Calculated properties

DFT (r2SCAN) run on CoOsO2Cl4 (C2/m, No. 12) finished: ΔEf = -0.8 eV/atom
DFT (PBEsol) run on CoCuGa2 (Fm-3m) finished: ΔEf = -0.1 eV/atom
DFT (r2SCAN) run on Li7Rh2Cd4Ge3 (P-4m2, No. 115) finished: ΔEf = -0.4 eV/atom
DFT (r2SCAN) run on FeZn (P4/mmm, No. 123) finished: ΔEf = 0.0 eV/atom
DFT (r2SCAN) run on CeNiZn (P-62m) finished: ΔEf = -0.4 eV/atom
DFT (r2SCAN) run on LiSiON (Iba2, No. 45) finished: ΔEf = -2.0 eV/atom
r2SCAN+rVV10 run on BiSF (P212121, No. 19) finished: ΔEf = -1.4 eV/atom
r2SCAN+rVV10 run on K4CuO4 (I4/m) finished: ΔEf = -1.2 eV/atom
DFT (PBEsol) run on ZnAl2Te4 (I-4) finished: ΔEf = -0.4 eV/atom
r2SCAN+rVV10 run on Hg3Se2Cl2 (I213, No. 199) finished: ΔEf = -0.6 eV/atom
r2SCAN+rVV10 run on KInSnS4 (P21/m, No. 11) finished: ΔEf = -0.9 eV/atom
DFT (r2SCAN) run on B2S3 (P63/mcm) finished: ΔEf = -0.4 eV/atom; vs observed: B2S3 (P21/c): formation enthalpy -60.3 kcal/mol (298.15 K, crystalline)
PET-OMat-S+D3(BJ) (machine-learned potential) run on Cs2V2I3Br3 (P-6m2), 1 + 1 superlattice finished: ΔEf = -1.3 eV/atom
DFT (r2SCAN) run on K3(NO2)2I (C2/m, No. 12) finished: ΔEf = -1.1 eV/atom
r2SCAN+rVV10 run on NaMnO2 (Cmcm, No. 63) finished: ΔEf = -2.0 eV/atom
DFT (PBE) run on GaAl2PSb2 (Cm, No. 8) finished: ΔEf = -0.3 eV/atom